Formula  Symmetry  Method  Remark  Density of states within about 0.4 eV of the Fermi level [states/eV per atom]
Au3AlSbBi  P21/m  HSE06  -  0.295
NdP5  P21/m  PBEsol  doubtful: the result may owe much to the strain of another method's geometry  0.943